Calculated properties

film of LaCd (110) on tetragonal PbTiO3 (100) | r2SCAN+rVV10 with HSE06 band edges (remark: this method failed a lab check: a barrier's change between two metals on one substrate) | n-SBH: 0.19 eV | p-SBH: 2.67 eV
HfMo2 contact to c-BN (001) | r2SCAN with HSE06 band edges (remark: this method failed its lab check) | n-SBH: 3.28 eV | p-SBH: 2.50 eV